DFT results

vdW-DF3-opt2 predicts that rhombohedral Cd3Hg2Se5 in R3m has a volume of the conventional unit cell (hexagonal axes) of 881.5 Å³, a number of formula units Z of 3 and a volume per atom of 29.38 Å³.
GGA-PBEsol predicts that monoclinic ordered Sn0.5Si0.5O2 in P21/c has a volume of the conventional unit cell of 118.2 Å³ and a number of atoms in the cell of 12.
HSEsol predicts that Li6AsBi in P-6m2 has a volume of the conventional unit cell of 143.6 Å³ and a number of formula units Z of 1.
r²SCAN predicts that tetragonal SrCaTi2N4 in P4mm has a volume of the conventional unit cell of 111.8 Å³ and a number of formula units Z of 1.
r²SCAN gives monoclinic Ta4Nb4Cr12CoNi3 in C2/m (remark: doubtful: the cells may be in different spin or electronic states, so their differences needn't come from the stated change) a volume of the conventional unit cell of 642.2 Å³ and a number of formula units Z of 2.
optB88-vdW gives monoclinic HfSn3S8 in Cm a volume of the conventional unit cell of 564.2 Å³ and a number of atoms in the cell of 24.
vdW-DF2 predicts that orthorhombic ordered TiNCl0.75Br0.25 in Fmm2 has a volume of the conventional unit cell of 883.7 Å³, a number of atoms in the cell of 48 and a volume per atom of 18.41 Å³.
PET-MAD-S 1.6 (machine-learned potential) predicts that tetragonal CuPO4 in I-4 has a volume of the conventional unit cell of 143.6 Å³ and a number of atoms in the cell of 12.